Calculated properties

Formula & Space group & Case & Method & Remark & Result \\
\hline
Mo$_{2}$O$_{11}$P$_{2}$ & Pnma, No. 62 & W substituting for Mo, site 4c at -0.0 0.25 0.22 & r²SCAN with HSE06 band edges & - & zero-phonon line for electron capture in charge state +1 3.08 eV; relaxation energy E$_{rel}$ (electron capture, initial charge +1) 1.34 eV; mean energy of the phonons coupled to electron capture by a center of charge +1 69 meV; lower-bound estimate of the Huang–Rhys parameter S for electron trapping in charge state +1 19.4; classical barrier for electron capture by multiphonon emission at a center of charge +1 0.57 eV; emission maximum assuming radiative electron capture by a center of charge +1 1.74 eV \\
C$_{16}$H$_{14}$N$_{4}$O$_{6}$ & P2$_{1}$/c, No. 14 & F substituting for O, site 4e at 0.17 0.14 0.02 & r²SCAN+rVV10 with HSE06 band edges & - & zero-phonon line for electron capture in charge state 0 1.39 eV; relaxation energy E$_{rel}$ (electron capture, initial charge 0) 0.52 eV; mean energy of the phonons coupled to electron capture by a center of charge 0 148 meV; classical barrier for electron capture by multiphonon emission at a center of charge 0 0.36 eV; emission maximum assuming radiative electron capture by a center of charge 0 0.86 eV; photoluminescence linewidth at 300 K for recombination of a conduction-band electron with the defect in charge state 0 0.66 eV \\
scheelite-type AsLaO$_{4}$ & - & vacant O site & r²SCAN with HSE06 band edges & further charges may be stable & zero-phonon line for electron capture in charge state +2 3.32 eV; classical barrier for electron capture by multiphonon emission at a center of charge +2 0.05 eV \\
chalcopyrite CuInSe$_{2}$ & I-42d, No. 122 & Se antisite on the In site & r²SCAN with HSE06 band edges & - & ZPL energy for hole capture by the 0 charge state 0.40 eV; d$_{FC}$ (hole capture, initial charge state 0) 0.11 eV; mean phonon energy ħω for hole capture at q = 0 9 meV; lower bound on the HR factor for hole capture at charge 0 11.5; classical activation barrier to radiationless hole capture at a centre of charge 0 0.19 eV; free-to-bound emission peak (radiative hole capture, initial q = 0) 0.29 eV \\
BaN$_{10}$Si$_{7}$ & Pc, No. 7 & Mn substituting for Si, site 2a at 0.42 0.03 0.34 & r²SCAN with HSE06 band edges & further charges may be stable & zero-phonon line for electron capture in charge state 0 2.83 eV; relaxation energy E$_{rel}$ (electron capture, initial charge 0) 1.04 eV; mean energy of the phonons coupled to electron capture by a center of charge 0 82 meV; lower-bound estimate of the Huang–Rhys parameter S for electron trapping in charge state 0 12.6; classical barrier for electron capture by multiphonon emission at a center of charge 0 0.77 eV; emission maximum assuming radiative electron capture by a center of charge 0 1.79 eV \\
O$_{5}$SiSrTi & C2/c, No. 15 & Al substituting for Ti & r²SCAN with HSE06 band edges & - & zero-phonon line for electron capture in charge state 0 3.38 eV; relaxation energy E$_{rel}$ (electron capture, initial charge 0) 1.51 eV; mean energy of the phonons coupled to electron capture by a center of charge 0 69 meV; lower-bound estimate of the Huang–Rhys parameter S for electron trapping in charge state 0 21.7; classical barrier for electron capture by multiphonon emission at a center of charge 0 0.58 eV; emission maximum assuming radiative electron capture by a center of charge 0 1.87 eV \\
Bi2AsS2 & C2/m & As vacancy & r²SCAN+rVV10 with HSE06 band edges & - & ZPL energy for hole capture by the 0 charge state 0.40 eV; d$_{FC}$ (hole capture, initial charge state 0) 0.49 eV; mean phonon energy ħω for hole capture at q = 0 9 meV; lower bound on the HR factor for hole capture at charge 0 55.1; classical activation barrier to radiationless hole capture at a centre of charge 0 0.00 eV \\
Al$_{6}$O$_{11}$Sr$_{2}$ & Pnnm, No. 58 & Cl substituting for O, site 4g at 0.06 0.3 0 & r²SCAN with HSE06 band edges & further charges may be stable & ZPL energy for hole capture by the -1 charge state 4.88 eV; d$_{FC}$ (hole capture, initial charge state -1) 2.93 eV; free-to-bound emission peak (radiative hole capture, initial q = -1) 1.94 eV; emission linewidth at 300 K for hole capture by the -1 charge state 1.01 eV \\
PSScSe$_{3}$ & P-1, No. 2 & Zr substituting for Sc & r²SCAN+rVV10 with HSE06 band edges & further charges may be stable & ZPL energy for hole capture by the 0 charge state 1.42 eV; d$_{FC}$ (hole capture, initial charge state 0) 0.14 eV; free-to-bound emission peak (radiative hole capture, initial q = 0) 1.28 eV; emission linewidth at 300 K for hole capture by the 0 charge state 0.20 eV \\
rhombohedral BiI$_{3}$ & - & Ni substituting for Bi & r²SCAN+rVV10 with HSE06 band edges & - & zero-phonon line for electron capture in charge state 0 2.43 eV; relaxation energy E$_{rel}$ (electron capture, initial charge 0) 0.53 eV; mean energy of the phonons coupled to electron capture by a center of charge 0 14 meV; lower-bound estimate of the Huang–Rhys parameter S for electron trapping in charge state 0 38.3; classical barrier for electron capture by multiphonon emission at a center of charge 0 1.72 eV; emission maximum assuming radiative electron capture by a center of charge 0 1.90 eV \\
BaCl2·H2O & Pnma & interstitial O & r²SCAN with HSE06 band edges & - & zero-phonon line for electron capture in charge state +1 5.63 eV; relaxation energy E$_{rel}$ (electron capture, initial charge +1) 1.24 eV; mean energy of the phonons coupled to electron capture by a center of charge +1 52 meV; lower-bound estimate of the Huang–Rhys parameter S for electron trapping in charge state +1 23.7; classical barrier for electron capture by multiphonon emission at a center of charge +1 3.88 eV; emission maximum assuming radiative electron capture by a center of charge +1 4.39 eV \\
w-AlN & - & As substituting for Al & r²SCAN with HSE06 band edges & - & ZPL energy for hole capture by the 0 charge state 3.12 eV; d$_{FC}$ (hole capture, initial charge state 0) 1.26 eV; mean phonon energy ħω for hole capture at q = 0 57 meV; lower bound on the HR factor for hole capture at charge 0 22.0; classical activation barrier to radiationless hole capture at a centre of charge 0 0.69 eV; free-to-bound emission peak (radiative hole capture, initial q = 0) 1.86 eV \\